1. Mg15Cd in P-6m2: DFT (r2SCAN) rigidity modulus 24 GPa, E 60 GPa
2. LaRh3Cu2 in P6/mmm, no. 191: DFT (r2SCAN) rigidity modulus 61.4 GPa, E 163 GPa, ν 0.32, density 9.63 g/cm^3, bulk modulus B 154 GPa, universal anisotropy index A^U 0.09
3. Ca2LaSbN in P4/mmm, no. 123: DFT (r2SCAN) rigidity modulus 45.4 GPa, E 111 GPa, ν 0.23, density 4.89 g/cm^3, bulk modulus B 67.8 GPa, universal anisotropy index A^U 0.14
4. TmMoO4 in P-1, no. 2: DFT (r2SCAN) rigidity modulus 61 GPa, E 155 GPa
5. TaRu3 in I4/mmm: DFT (r2SCAN) rigidity modulus 138 GPa, E 358 GPa, ν 0.30, density 13.8 g/cm^3, bulk modulus B 295 GPa, universal anisotropy index A^U 0.73
6. SrRh2SnAs in P4/nmm, no. 129: DFT (r2SCAN) rigidity modulus 38.3 GPa, E 103 GPa, ν 0.35, density 8.06 g/cm^3, bulk modulus B 111 GPa, universal anisotropy index A^U 0.36
7. A15 Nb3Pt: DFT (r2SCAN) rigidity modulus 87.9 GPa, E 232 GPa, ν 0.32, density 11.4 g/cm^3, bulk modulus B 216 GPa, universal anisotropy index A^U 0.67; vs lab value: density 11.5 g/cm³
8. Sc2CoZn in P4/mmm: DFT (r2SCAN) rigidity modulus 53.0 GPa, E 132 GPa, ν 0.25, density 5.19 g/cm^3, bulk modulus B 87.9 GPa, universal anisotropy index A^U 0.37
9. TaCo2Zn in Fm-3m: DFT (r2SCAN) rigidity modulus 107 GPa, E 272 GPa, ν 0.27, density 11.8 g/cm^3, bulk modulus B 194 GPa, universal anisotropy index A^U 0.57
10. KNdTe4 in P4/nbm, no. 125: r2SCAN+rVV10 rigidity modulus 19 GPa, E 47 GPa
11. Ti4AlC2Se in P-6m2, no. 187: DFT (r2SCAN) rigidity modulus 126 GPa, E 296 GPa, ν 0.18, density 4.88 g/cm^3, bulk modulus B 155 GPa, universal anisotropy index A^U 0.01
12. Pd4InSi in Pmc21: DFT (r2SCAN) rigidity modulus 40 GPa, E 108 GPa
13. SrMn2OTe2 in Pmmn, no. 59: r2SCAN+rVV10 rigidity modulus 20 GPa, E 51 GPa
14. YMgNi in P-62m, no. 189: DFT (r2SCAN) rigidity modulus 18.8 GPa, E 51.9 GPa, ν 0.38, density 4.75 g/cm^3, bulk modulus B 71.1 GPa, universal anisotropy index A^U 0.35
15. Ba3TiO5 in I4/mcm, no. 140: DFT (r2SCAN) rigidity modulus 38.1 GPa, E 97.8 GPa, ν 0.28, density 5.64 g/cm^3, bulk modulus B 74.7 GPa, universal anisotropy index A^U 0.26
16. Ta8Nb8InSe6S in P4mm, no. 99: r2SCAN+rVV10 rigidity modulus 63 GPa, E 157 GPa
17. La5GaTe4 in I4/m, no. 87: r2SCAN+rVV10 rigidity modulus 30 GPa, E 77 GPa
18. Ag2SnAsTe4 in P2/m, no. 10: r2SCAN+rVV10 rigidity modulus 27.0 GPa, E 70.7 GPa, ν 0.31, density 7.29 g/cm^3, bulk modulus B 61.8 GPa, universal anisotropy index A^U 0.89
19. Y4SbAsTe2 in P2/m, no. 10: r2SCAN+rVV10 rigidity modulus 42.3 GPa, E 106 GPa, ν 0.25, density 5.98 g/cm^3, bulk modulus B 69.7 GPa, universal anisotropy index A^U 1.2
20. SrNiGe2 in Cmcm, no. 63: DFT (r2SCAN) rigidity modulus 43.6 GPa, E 110 GPa, ν 0.26, density 6.13 g/cm^3, bulk modulus B 76.3 GPa, universal anisotropy index A^U 0.23
21. Sc2V2O7 in Fd-3m, no. 227: r2SCAN+U rigidity modulus 102 GPa, E 265 GPa, ν 0.30, density 4.43 g/cm^3, bulk modulus B 223 GPa, universal anisotropy index A^U 0.45
22. SrPdAu4In in I-4m2, no. 119: DFT (r2SCAN) rigidity modulus 26.9 GPa, E 74.2 GPa, ν 0.38, density 12.9 g/cm^3, bulk modulus B 103 GPa, universal anisotropy index A^U 0.81
23. Y5In4 in P63/mcm, no. 193: DFT (r2SCAN) rigidity modulus 34.2 GPa, E 85.9 GPa, ν 0.26, density 6.01 g/cm^3, bulk modulus B 57.9 GPa, universal anisotropy index A^U 0.09
24. BaCoRhO6 in P1, no. 1: r2SCAN+U rigidity modulus 39.1 GPa, E 104 GPa, ν 0.33, density 5.17 g/cm^3, bulk modulus B 98.4 GPa, universal anisotropy index A^U 1.1